Simulation summary

HSE06+D3 predicts that H4GeNCl3 [R3] (at 0.5 GPa) has a lowest optical phonon at the zone centre (negative if imaginary) of 52.33 cm⁻¹.
r2SCAN gives Ru [P63/mmc] a mean linear thermal expansion at 300 K of 8.1 ppm/K, a mean linear thermal expansion from 300 to 1000 K of 8.6 ppm/K, a fully quasi harmonic thermal expansion at 300 K of 8.7 ppm/K, an electrons part of thermal expansion of 0.1 ppm/K, a mean Gruneisen parameter at 300 K of 2.71 and a thermal pressure at 300 K of 8.0 MPa/K. Experimentally, Ru (hcp, P63/mmc) has a linear thermal expansion coefficient of 6.4 10⁻⁶/K.
r2SCAN+rVV10 predicts that K<sub>2</sub>CdSnCl<sub>6</sub> [R3, rhombohedral] has an energy above hull of 46 meV/atom, a cohesive energy of 3.15 eV/atom, a density of 3.00 g/cm³ and a formation energy with spin-orbit coupling of -1.695 eV/atom.
r2SCAN predicts that BaMnH9 [P63/mmc] has an isochoric specific heat at 298 K of 0.573 J/(g K).